{"compound": "Ho2Pd3Sb2 (holmium palladium antimonide)", "space_group": "Pn-3m, cubic", "method": "DFT (r2SCAN)", "ρ [g/cm^3]": 9.98, "energy relative to the most stable decomposition products [meV per atom]": 135, "total density of states (TDOS) at E_F [per eV per atom]": 0.24}
{"compound": "LiV2ReO9 (lithium vanadium rhenium oxide)", "space_group": "P-3m1, trigonal", "method": "DFT (r2SCAN)", "ρ [g/cm^3]": 3.51, "energy relative to the most stable decomposition products [meV per atom]": 42, "E_coh per atom [eV atom⁻¹]": 5.60}
{"compound": "Nb2O5 (niobium pentoxide)", "space_group": "C2/m, monoclinic", "method": "r2SCAN+rVV10", "ρ [g/cm^3]": 4.83, "E_coh per atom [eV atom⁻¹]": 6.86, "measured": "Nb2O5 (phase not stated): density = 4.47 g/cm³ (given as specific gravity), cohesive energy = 6.79 eV per atom"}
{"compound": "Fe5Co3", "space_group": "Im-3m", "method": "DFT (r2SCAN)", "ρ [g/cm^3]": 8.30, "energy relative to the most stable decomposition products [meV per atom]": -1, "E_coh per atom [eV atom⁻¹]": 4.87, "total density of states (TDOS) at E_F [per eV per atom]": 0.24}
{"compound": "Bi2AuGeTe5", "space_group": "P2/m, monoclinic", "method": "r2SCAN+rVV10", "ρ [g/cm^3]": 7.54, "energy relative to the most stable decomposition products [meV per atom]": 62, "E_coh per atom [eV atom⁻¹]": 2.96}
{"compound": "Fe2BeSi2 (iron beryllium silicide)", "space_group": "I4mm, tetragonal", "method": "DFT (r2SCAN)", "ρ [g/cm^3]": 6.02, "energy relative to the most stable decomposition products [meV per atom]": 13, "E_coh per atom [eV atom⁻¹]": 4.75, "total density of states (TDOS) at E_F [per eV per atom]": 0.02}
{"compound": "Al4CO4 (aluminum tetraoxycarbide)", "space_group": "I-4, tetragonal", "method": "DFT (r2SCAN)", "ρ [g/cm^3]": 2.91, "energy relative to the most stable decomposition products [meV per atom]": 73, "E_coh per atom [eV atom⁻¹]": 6.14}
{"compound": "ZnAs2O3Cl2", "space_group": "Pnma", "method": "r2SCAN+D4", "ρ [g/cm^3]": 3.97, "energy relative to the most stable decomposition products [meV per atom]": 13}